| compound | space group | system | functional | mean atomic volume [Å³ per atom] |
|---|---|---|---|---|
| RbAuCl2 | P6_3/mmc | - | r2SCAN+rVV10 | 41.2 |
| MnFe3Pt3Ni | Pmm2 | - | SevenNet-0 (machine-learned potential) | 13.4 |
| Pd2PtCdIn2 | Pmc21 | - | PBEsol | 17.0 |
| Ti2Rh3Sn2 | R3m | - | r2SCAN | 17.1 |
| Cu2SiO3 | C2 | - | r2SCAN | 12.2 |
| CaGe4O4 | I4_1/amd | - | PBEsol | 22.4 |
| La6IrSe3S2 | C2/m | - | r2SCAN+rVV10 | 27.1 |
| TlPd2O3 | R-3m | - | r2SCAN | 15.8 |
| CrRh2Te4 | C2/m | -1% biaxial strain in the (100) plane | SevenNet-0 (machine-learned potential) | 23.4 |
| Sr2YAgSe4 | P2/m | at 2 GPa | r2SCAN | 26.4 |
| PbMg2SeTe2 | Cm | - | r2SCAN | 34.8 |
| Ti2MoNi | Fm-3m | - | PET-OMat-S (machine-learned potential) | 14.5 |
| Al4PAs3 | Amm2 | - | PBEsol | 22.3 |
| Sr6ZnIr2O12 | C2/m | - | r2SCAN | 13.9 |
| Ag2BiAsO6 | C2 | +1.2% uniaxial strain along [100] | r2SCAN | 13.8 |
| RbCr3S3 | P6_3/m | - | r2SCAN | 22.0 |
| Ni7Ga | P-6m2 | - | r2SCAN | 10.8 |
| LiSr6La2V3O16 | C2/m | - | r2SCAN+U | 13.2 |
| Fe2GaAl | Pmmm | - | r2SCAN | 13.0 |
| C18H22CuN4O8S2 | P-1 | - | r2SCAN+rVV10 | 8.8 |
| MgMn4Ta4Nb4O24 | P2 | - | r2SCAN+U | 11.8 |
| La2Cu3AuAl4 | P-4m2 | - | r2SCAN | 19.2 |
| Ta3Mo3N4 | P4mm | - | r2SCAN | 11.6 |
| Zr2BS | P63/mmc | - | r2SCAN | 16.5 |